Calculated properties

formula & symmetry & method & remark & maximum zone-center phonon frequency (no LO-TO splitting) [cm⁻¹] \\
\hline
orthorhombic Cs$_{2}$Bi$_{2}$ZnS$_{5}$ & Pnma & r2SCAN+rVV10 & without LO-TO splitting & 296 \\